Calculated properties

According to r2SCAN+rVV10, monoclinic B2C8CuN8 (No. 12) has a spin splitting between the valence band edges of 0.69 eV and an opposite-spin conduction band edge above the CBM of 2.67 eV.
At the r2SCAN level, monoclinic Ca2IrLi3O6 (No. 12) shows a spin splitting between the valence band edges of 0.30 eV and an opposite-spin conduction band edge above the CBM of 2.43 eV.
At the r2SCAN+U level, monoclinic F2O4V3 (No. 4) shows a spin splitting between the valence band edges of 2.18 eV and an opposite-spin conduction band edge above the CBM of 1.24 eV.
According to r2SCAN+rVV10, monoclinic Cl8Pb2Pu (No. 12) has a spin splitting between the valence band edges of 0.33 eV and an opposite-spin conduction band edge above the CBM of 1.04 eV.
At the r2SCAN+rVV10 level, triclinic C32H28Cl4CuN6O2 (No. 2) shows a spin splitting between the valence band edges of 0.22 eV and an opposite-spin conduction band edge above the CBM of 1.95 eV.
According to r2SCAN+rVV10, monoclinic Br8ClPa2 (No. 12) has a spin splitting between the valence band edges of 1.90 eV and an opposite-spin conduction band edge above the CBM of 0.70 eV.
At the r2SCAN+U level, CaMg30VO32 (P4/mmm) shows a spin splitting between the valence band edges of 3.04 eV and an opposite-spin conduction band edge above the CBM of 0.05 eV.
At the r2SCAN+rVV10 level, monoclinic Ce2PuRb3S6 (No. 12) shows a spin splitting between the valence band edges of 2.13 eV and an opposite-spin conduction band edge above the CBM of 0.62 eV.
According to r2SCAN+U, monoclinic BaF7V2 (No. 14) has a spin splitting between the valence band edges of 4.91 eV and an opposite-spin conduction band edge above the CBM of 2.07 eV.
According to r2SCAN+U, orthorhombic CrLi3O4 (No. 19) has a spin splitting between the valence band edges of 2.32 eV and an opposite-spin conduction band edge above the CBM of 0.94 eV.
At the r2SCAN level, monoclinic AmB2Fr2O7 (No. 15) shows a spin splitting between the valence band edges of 0.27 eV and an opposite-spin conduction band edge above the CBM of 1.12 eV.
At the r2SCAN+U level, monoclinic Co3Ni2O16Te3 (No. 8) shows a spin splitting between the valence band edges of 0.11 eV and an opposite-spin conduction band edge above the CBM of 0.29 eV.
At the r2SCAN+U level, monoclinic B2CrF8 (No. 15) shows a spin splitting between the valence band edges of 3.71 eV and an opposite-spin conduction band edge above the CBM of 2.31 eV.
According to r2SCAN+U, Cu3Mg3(AsO4)4 (P21/c) has a spin splitting between the valence band edges of 0.09 eV and an opposite-spin conduction band edge above the CBM of 0.13 eV.
According to r2SCAN, BaVS3 (Cc) has a spin splitting between the valence band edges of 0.76 eV and an opposite-spin conduction band edge above the CBM of 0.19 eV.
At the r2SCAN+rVV10 level, KCeS2 (R-3m) shows a spin splitting between the valence band edges of 2.09 eV and an opposite-spin conduction band edge above the CBM of 0.17 eV.
According to r2SCAN+U, orthorhombic AsMgMnO5 (No. 19) has a spin splitting between the valence band edges of 1.25 eV and an opposite-spin conduction band edge above the CBM of 1.55 eV.
At the r2SCAN+rVV10 level, triclinic C20H28CoN4O12 (No. 2) shows a spin splitting between the valence band edges of 0.30 eV and an opposite-spin conduction band edge above the CBM of 0.17 eV.
According to r2SCAN+rVV10, monoclinic Br4F6V (No. 14) has a spin splitting between the valence band edges of 0.07 eV and an opposite-spin conduction band edge above the CBM of 0.91 eV.
According to r2SCAN+U, monoclinic Cr2Ge4MgO12 (No. 5) has a spin splitting between the valence band edges of 1.10 eV and an opposite-spin conduction band edge above the CBM of 0.42 eV.
At the r2SCAN+rVV10 level, rhombohedral K4NpPu3S8 (No. 166) shows a spin splitting between the valence band edges of 2.01 eV and an opposite-spin conduction band edge above the CBM of 0.88 eV.
According to r2SCAN+U, tetragonal NaO8PuW2 (No. 82) has a spin splitting between the valence band edges of 2.42 eV and an opposite-spin conduction band edge above the CBM of 0.57 eV.
At the r2SCAN+U level, rhodonite (MnO3Si) (No. 2) shows a spin splitting between the valence band edges of 0.00 eV and an opposite-spin conduction band edge above the CBM of 0.16 eV.
According to r2SCAN+U, tetragonal CeClO (No. 129) has a spin splitting between the valence band edges of 2.80 eV and an opposite-spin conduction band edge above the CBM of 0.48 eV.
At the r2SCAN level, tetragonal Cu2EuF2S2Sr (No. 99) shows a spin splitting between the valence band edges of 1.55 eV and an opposite-spin conduction band edge above the CBM of 0.19 eV.
At the r2SCAN+U level, monoclinic F6FeGaIn (No. 5) shows a spin splitting between the valence band edges of 0.68 eV and an opposite-spin conduction band edge above the CBM of 0.12 eV.
At the r2SCAN+U level, rhombohedral O24P6Sb3V (No. 146) shows a spin splitting between the valence band edges of 2.09 eV and an opposite-spin conduction band edge above the CBM of 0.01 eV.
According to r2SCAN, monoclinic CuLiO12V4 (No. 5) has a spin splitting between the valence band edges of 0.14 eV and an opposite-spin conduction band edge above the CBM of 2.15 eV.
At the r2SCAN+rVV10 level, rhombohedral Pu3Rb4SbTe8 (No. 166) shows a spin splitting between the valence band edges of 0.47 eV and an opposite-spin conduction band edge above the CBM of 0.60 eV.